Computed values

| crystal | space group | system | method | remark | result |
|---|---|---|---|---|---|
| non-crystalline ZnO-SiO2-WO3 (molar ratio 52:30:18) | - | - | r²SCAN+rVV10 | a learned potential made the glass; this method failed its lab check; its conductivities tend to be low | Allen-Feldman thermal conductivity at 300 K 0.574 W/(m K); thermal diffusivity at 300 K 0.263 mm²/s |
| zirconium tin oxide (ZrSnO3) | R-3 | - | r²SCAN+rVV10 shifted to the HSE06 gap | - | refractive index at long wavelengths 2.12; electronic permittivity 4.51; refractive index at 589 nm 2.22; birefringence at long wavelengths 0.142; birefringence at 589 nm 0.165; Abbe number 16 |
| PtN2Se2 | C2/m | - | r²SCAN+rVV10 | - | rms displacement along one axis at 298 K (Pt) 0.077 Å; rms displacement along one axis at 298 K (N) 0.316 Å; rms displacement along one axis at 298 K (Se) 0.086 Å |
| monoclinic As2Se3 | P21/c | - | r²SCAN+D4 | - | energy of a vacancy of Se in a face 0.85 eV |
| Y-Ru-Rh-Zn compound Y2RuRhZn | Imm2 | - | DFT (r2SCAN) | - | permittivity at 633 nm (ε1) 0.02; permittivity at 633 nm (ε2) 17 |
| zirconium titanium germanide (Zr3Ti2Ge3) | P63/mcm | - | DFT (r2SCAN) | - | reflectance (450 nm) 47 %; reflectance (550 nm) 53 %; reflectance (633 nm) 53 %; reflectance (650 nm) 52 % |
| ψ-Au3In2 | - | -0.8% (10-10) biaxial strain | hybrid DFT (HSE06) | - | calculated band gap 0.00 eV |
| CaPd3Au2 | P6/mmm | - | DFT (r2SCAN) | - | density 11.00 g/cm³; energy above competing phases -5 meV/atom; cohesive energy 4.02 eV/atom; states at Fermi level 0.45 per eV per atom |
| PbCPH6Br3 | Pm | - | r²SCAN+rVV10 | - | electron effective mass 0.31 electron masses |
| calcium bismuth vanadium oxide (Ca2BiVO6) | Cmc21 | lead substitutional on bismuth (Pb_Bi) | r²SCAN with HSE06 band edges | - | transition level above valence band (0/-1) 1.50 eV; transition level below conduction band (0/-1) 2.70 eV |
| ordered Cs0.5Na0.5SnSb | P-3m1 | - | WC | doubtful | lowest optical phonon at the zone centre (negative if imaginary) 28.93 cm⁻¹ |
| thallium oxide (Tl4O3) | P21/m | - | r²SCAN+rVV10 shifted to the HSE06 gap | - | refractive index at long wavelengths 2.86; electronic permittivity 8.18; refractive index at 589 nm 3.55; birefringence at long wavelengths 0.051; birefringence at 589 nm 0.222; onset of direct absorption at 1 per μm 2.03 eV |